First-principles data

Lu1 N2 Zr1 in No. 123; PBEsol; unit cell volume: 49.19 Å³; number of formula units Z: 1
lutetium monosulfide in No. 216; PET-MAD-S 1.6 (machine-learned potential); volume of the unit cell (8 atoms): 204.7 Å³; volume per atom: 25.59 Å³
wurtzite cadmium(II) telluride; PBE+D3; conventional cell volume: 139.6 Å³; number of atoms in the cell: 4
ordered Ge$_{0.125}$Si$_{0.875}$ in No. 6; PET-OMAD-S (machine-learned potential); unit cell volume (8 atoms): 162.5 Å³
Hf1 O5 W1 in No. 107; r²SCAN; unit-cell volume (14 atoms): 268.4 Å³
Mg1 N5 Sn4 in No. 71; r²SCAN; cell volume V: 265.3 Å³; number of formula units Z: 2
boron monophosphide in No. 187; optB88-vdW; cell volume: 65.34 Å³; number of formula units Z: 2
In1 Ti1 in No. 166; r²SCAN; unit-cell volume (hexagonal axes, Z = 3): 118.6 Å³
Ru1 Y4 Zn1 in No. 15; r²SCAN; volume of the unit cell: 630.7 Å³; number of formula units Z: 4; volume per atom: 26.28 Å³
EuGe2-type CaSi2 in P-3m1; PET-OMat-S (machine-learned potential); volume of the unit cell (3 atoms): 64.26 Å³
ordered In$_{0.1}$Ga$_{0.5}$Al$_{0.4}$P$_{0.6}$Sb$_{0.4}$ in No. 8; PET-OMat-S (machine-learned potential); volume of the conventional unit cell (40 atoms): 996.7 Å³
gold in No. 63; EAM (force field) (remark: doubtful); unit cell volume (4 atoms): 67.29 Å³
Al1 Cu4 Rh1 in No. 123; PBEsol; volume of the unit cell (6 atoms): 72.78 Å³
PrAl2Si2 in P-3m1; r²SCAN; unit cell volume (5 atoms): 106.6 Å³
Ca1 H6 Ir1 Na1 in No. 216; PBEsol; unit cell volume: 362.2 Å³; number of formula units Z: 4; volume per atom: 10.06 Å³
Au2 Ge2 Sr1 in No. 69; PBEsol; conventional cell volume (20 atoms): 422.0 Å³
Ge3S4Te2 in P-3m1; rVV10; conventional cell volume (Z = 1): 210.9 Å³; volume per atom: 23.43 Å³
Cd1 Pt5 Si1 in No. 123; HSEsol; cell volume (Z = 1): 107.8 Å³; volume per atom: 15.40 Å³
Hg6 S4 Se1 Te1 in No. 8; PET-OMat-S (machine-learned potential); cell volume V (Z = 2): 700.3 Å³
Pd4 Ti1 Zr1 in No. 65; r²SCAN; conventional cell volume: 195.1 Å³; number of formula units Z: 2
Br5 Cd1 Pt1 in No. 15; r2SCAN+rVV10; volume of the unit cell (28 atoms): 781.8 Å³
Al1 Cu1 Fe1 Li1 O4 in No. 156; r2SCAN+U; unit cell volume: 76.72 Å³; number of atoms in the cell: 8
As1 Te1 in No. 225; HSE06; volume of the conventional unit cell (Z = 4): 201.2 Å³
RbNa2Nb3O9 in Pmc21; r2SCAN+rVV10; cell volume: 378.3 Å³; number of formula units Z: 2
W in Im-3m; PBE; volume of the conventional unit cell: 32.20 Å³; number of atoms in the cell: 2; volume per atom: 16.10 Å³
Ge3Si7 in R3m; GFN1-xTB (tight binding); volume of the unit cell (hexagonal axes): 679.5 Å³; number of formula units Z: 3
Ga2AlBSb4 in P3m1; r²SCAN; unit cell volume: 210.2 Å³; number of atoms in the cell: 8; volume per atom: 26.27 Å³
Mg4 O6 Pt1 in No. 12; r²SCAN; cell volume V (Z = 4): 457.2 Å³
YBeBN in P4/nmm; PBE; cell volume V: 87.68 Å³; number of formula units Z: 2
Fe1 O12 Sc4 V3 in No. 2; r²SCAN; unit cell volume: 204.5 Å³; number of formula units Z: 1
indium monoarsenide in No. 194; PBEsol; unit-cell volume: 91.57 Å³; number of formula units Z: 2; volume per atom: 22.89 Å³
Al1 Os1 in No. 221; PBE; volume of the unit cell (Z = 1): 27.50 Å³